DFT results

[r2SCAN] CdCoC2O6 in No. 148, neutral Va_O defect, 40-site supercell: total spin moment per cell = 12 μB, largest local spin magnetic moment μ_spin = 2.664 μB
[LDA] ZrBr2I2 in No. 15, neutral Br_i defect, 30-site supercell: total spin moment per cell = 1 μB, largest local spin magnetic moment μ_spin = 0.353 μB
[PBEsol+D3(BJ)] silver mercury tin sulfide (Ag2HgSnS4) in No. 31, Bi_Sn defect, 1 out of 4: total spin moment per cell = 0.963 μB, largest local spin magnetic moment μ_spin = 0.164 μB
[HSE06] Co2In3 in P-3m1, neutral In interstitial, 30-atom cell (remark: doubtful): total spin moment per cell = 17.46 μB
[r2SCAN0] In2Ga4P5Sb in No. 8, neutral Va_Ga defect (site 4 of 4), 36-site supercell: total spin moment per cell = 1 μB, largest local spin magnetic moment μ_spin = 0.316 μB
[PBEsol+SOC] gahnite (zinc aluminate), Nb_Al defect, 1 out of 8: total spin moment per cell = 1.996 μB, largest local spin magnetic moment μ_spin = 1.386 μB, magnitude of the largest atomic orbital magnetic moment = 0.109 μB
[mBEEF] strontium tungsten oxide in No. 15, Ge_W defect, 1 out of 4: total spin moment per cell = 2 μB, largest local spin magnetic moment μ_spin = 0.620 μB
[r2SCAN+D4] Al2Te2ClI in No. 8, neutral Va_Cl defect, 36-site supercell: total spin moment per cell = 1 μB, largest local spin magnetic moment μ_spin = 0.349 μB
[vdW-DF2] Sr2B2S5 in P1, neutral B-on-S antisite (site 3 of 5), 36-atom cell: total spin moment per cell = 1 μB, largest local spin magnetic moment μ_spin = 0.180 μB
[N12] Sc5Al3N8 in P2/m, neutral Sc vacancy (site 2 of 4), 32-atom cell (remark: doubtful: the moment doesn't fit the electron count, so bands are partly filled on this k-mesh): total spin moment per cell = 0.542 μB, largest local spin magnetic moment μ_spin = 0.111 μB
[r2SCAN+D3(BJ)] Hf2TiGeO8 in No. 10, Nb_Hf defect, 1 out of 4 (remark: doubtful): total spin moment per cell = 0.938 μB
[r2SCAN] lutetium zinc oxide (Lu2ZnO4) in No. 12, neutral Lu_i defect, 28-site supercell: total spin moment per cell = 1 μB, largest local spin magnetic moment μ_spin = 0.062 μB
[r2SCAN+rVV10] sodium hexafluorogallate in No. 148, Zn_Ga defect, 1 out of 4: total spin moment per cell = 1 μB, largest local spin magnetic moment μ_spin = 0.285 μB
[PBEsol+D3(BJ)] strontium zincate in No. 33, N_O defect (site 1 of 2), 1 out of 16: total spin moment per cell = 0.999 μB, largest local spin magnetic moment μ_spin = 0.525 μB
[PBEsol] Mg2CuTeO6 in No. 1, neutral Va_Mg defect (5-fold site), 30-site supercell (remark: doubtful: the moment doesn't fit the electron count, so bands are partly filled on this k-mesh): total spin moment per cell = 2.088 μB, largest local spin magnetic moment μ_spin = 0.743 μB
[r2SCAN] rutile GeO2 in P42/mnm, V substituting for Ge, 1 in 8: total spin moment per cell = 1 μB, largest local spin magnetic moment μ_spin = 0.873 μB
[r2SCAN] BaZn2B2O6 in No. 2, Ag_Zn defect, 1 out of 6: total spin moment per cell = 1 μB, largest local spin magnetic moment μ_spin = 0.357 μB
[HSE06] Sn3Br2I4 in No. 164, In_Sn defect (next to 3 Br and 3 I), 1 out of 12 (remark: doubtful): total spin moment per cell = 1 μB, largest local spin magnetic moment μ_spin = 0.370 μB